First-principles data

## BaGa2Se2S2 in Cccm, at 600 K
r²SCAN+rVV10 results
lattice contribution to the thermal conductivity: 1.7 W m⁻¹ K⁻¹
lattice thermal conductivity κl in the absence of isotopic disorder: 1.7 W m⁻¹ K⁻¹
κ_lat (grain size 100 nm): 1.3 W m⁻¹ K⁻¹
thermal diffusivity due to phonons: 1.1 mm²/s
CV per unit volume: 1.50 MJ/(m³ K)
Cv-weighted anharmonic phonon linewidth as % of frequency: 4.2

## V2Fe3Ge2 in R3m, no. 160, calculated at 600 K
DFT (r2SCAN) results
lattice contribution to the thermal conductivity: 9.0 W m⁻¹ K⁻¹
lattice thermal conductivity κl in the absence of isotopic disorder: 9.2 W m⁻¹ K⁻¹
κ_lat (grain size 100 nm): 6.7 W m⁻¹ K⁻¹
thermal diffusivity due to phonons: 2.8 mm²/s
CV per unit volume: 3.26 MJ/(m³ K)
Cv-weighted anharmonic phonon linewidth as % of frequency: 0.81

## LiBaAgGeS4 in I-4, at 300 K
DFT (r2SCAN) results
κL along a: 1.1 W m⁻¹ K⁻¹
κph ∥ b: 1.1 W m⁻¹ K⁻¹
c-axis lattice thermal conductivity: 1.1 W m⁻¹ K⁻¹

## Li2Si2O5 in Pbcn, no. 60, calculated at 600 K
DFT (r2SCAN) results
κL along a: 3.9 W m⁻¹ K⁻¹
κph ∥ b: 4.7 W m⁻¹ K⁻¹
c-axis lattice thermal conductivity: 3.6 W m⁻¹ K⁻¹